Calculated properties

When tetragonal lanthanum tin nitride La4Sn2N (I4/mmm, #139) is calculated with r²SCAN, the unit-cell volume is 424.9 Å³, the number of formula units Z is 2 and the volume per atom is 30.35 Å³.

When tetragonal titanium selenide TiSe2 (P42/mnm, #136) is calculated with GGA-PBEsol, the volume of the unit cell is 131.4 Å³ and the number of formula units Z is 2.

We ran r²SCAN on FeZr4S8 (C2/m) and found that its cell volume (26 atoms) is 539.5 Å³.

We ran optB86b-vdW on romarchite (SnO) and found that its unit-cell volume (4 atoms) is 70.84 Å³ and its volume per atom is 17.71 Å³.